{"compound": "Li3Mg2IrO6", "space_group": "C2/m", "method": "r²SCAN", "n-type DOS effective mass [m0]": 6.3, "CB effective density of states at 300 K [per cm³]": 4e+20, "ΔE to next CB (same spin) [eV]": 0.12, "effective mass of holes [m0]": 3.5, "hole DOS effective mass [m0]": 11, "effective DOS Nv (T = 300 K) [per cm³]": 9.6e+20}
{"compound": "Ca2CrTaO6", "space_group": "I4/m", "method": "r2SCAN+U", "n-type DOS effective mass [m0]": 1.7, "CB effective density of states at 300 K [per cm³]": 5.7e+19, "ΔE to next CB (same spin) [eV]": 0.22, "effective mass of holes [m0]": 5.4, "hole DOS effective mass [m0]": 9.4, "effective DOS Nv (T = 300 K) [per cm³]": 7.2e+20}